Computed values

formula, symmetry, functional, remark, result
ZrPtSi, Pnma, DFT-PBE, -, conventional cell volume (Z = 4) 198.6 Å³
NbW2CN2, Cm, BEEF-vdW, -, unit cell volume (12 atoms) 127.5 Å³
GeSb2Se4, I-4m2, DFT-PBE, -, unit cell volume 372.4 Å³; number of atoms in the cell 14
WMoSeTe3, P3m1, rev-vdW-DF2, -, volume of the conventional unit cell 144.6 Å³; number of formula units Z 1
CsGe4Nb16Te16, P4/m, r2SCAN+rVV10, -, volume of the conventional unit cell (Z = 1) 1064 Å³
Re2Al, I4/mmm, r2SCAN+D3, -, volume of the unit cell (6 atoms) 84.24 Å³; volume per atom 14.04 Å³
Cd4ZnSe5, I-4, DFT (r2SCAN), -, conventional cell volume 549.8 Å³; number of formula units Z 2; volume per atom 27.49 Å³
HfZr5N6, P-6m2, DFT-PBEsol, -, cell volume V 140.7 Å³; number of atoms in the cell 12; volume per atom 11.72 Å³
AgCu11Al4, P-4m2, MACE-MPA-0 (machine-learned potential), -, volume of the unit cell (16 atoms) 205.9 Å³
Ba3MnSb2O6, P-3m1, DFT (r2SCAN), -, volume of the conventional unit cell 208.7 Å³; number of formula units Z 1
La2Cu2As3O, P21/m, DFT (r2SCAN), -, volume of the conventional unit cell 313.4 Å³; number of formula units Z 2; volume per atom 19.59 Å³
gadolinium hexaboride, Pm-3m, PET-OMat-S (machine-learned potential), -, unit-cell volume (Z = 1) 69.51 Å³; volume per atom 9.929 Å³
Na3MgBiSe, Cc, r2SCAN+rVV10, -, volume of the conventional unit cell 664.8 Å³; number of atoms in the cell 24
Ta4WC5, I4/m, DFT-PBE, -, cell volume V (Z = 2) 221.0 Å³; volume per atom 11.05 Å³
PdPb, Pnma, DFT (r2SCAN), -, unit cell volume (8 atoms) 170.4 Å³
VAl2, P6/mmm, DFT (r2SCAN), -, conventional cell volume (Z = 1) 43.41 Å³
Pd3In2Sn3, R-3m, DFT (r2SCAN), -, unit cell volume (hexagonal axes) 494.8 Å³; number of formula units Z 3
SrCuS2, P4/mmm, DFT-PBEsol, -, unit cell volume (4 atoms) 84.66 Å³; volume per atom 21.17 Å³
CeTh7O16, Fm-3m, hybrid DFT (HSE06), -, unit cell volume 1374 Å³; number of formula units Z 4
Sr2ZnTe2F2, P-4m2, DFT (r2SCAN), -, volume of the unit cell (Z = 1) 168.1 Å³
BaRu2Sn, R-3m, hybrid DFT (HSE06), -, cell volume V (hexagonal axes) 319.5 Å³; number of atoms in the cell 12
Na2PtH6, Fm-3m, DFT (r2SCAN), -, volume of the conventional unit cell 383.4 Å³; number of atoms in the cell 36; volume per atom 10.65 Å³
Ti2VMoC4, P63/mmc, DFT (r2SCAN), -, unit cell volume (16 atoms) 156.5 Å³
ordered Hf0.5Ti0.5SiAs, P4mm, DFT (r2SCAN), -, cell volume V (6 atoms) 100.1 Å³
rhombohedral double perovskite Ba2BiSbO6, -, DFT (r2SCAN), -, volume of the conventional unit cell (hexagonal axes) 471.9 Å³; number of atoms in the cell 30; volume per atom 15.73 Å³
Fe2CoGa, P-43m, DFT-PBE, -, unit-cell volume (16 atoms) 188.5 Å³; volume per atom 11.78 Å³
palladium, Im-3m, PET-MAD-S 1.6 (machine-learned potential), -, unit cell volume 30.10 Å³; number of atoms in the cell 2; volume per atom 15.05 Å³
Ti2Pd5Pt5, C2/m, DFT (r2SCAN), -, cell volume 359.5 Å³; number of atoms in the cell 24
C12H8F2N2O2, P-1, r2SCAN+rVV10, -, unit cell volume 497.6 Å³; number of formula units Z 2; volume per atom 9.570 Å³
AuRhSe2, R-3m, hybrid DFT (HSE06), doubtful: two programs disagree under PBEsol, cell volume V (hexagonal axes) 262.8 Å³; number of atoms in the cell 12
CuAlSn2O6, C2/m, r2SCAN+rVV10, -, unit-cell volume 1813 Å³; number of formula units Z 16; volume per atom 11.33 Å³
Li2MgSnS4, Pmn21, r2SCAN+rVV10, -, unit-cell volume (16 atoms) 350.7 Å³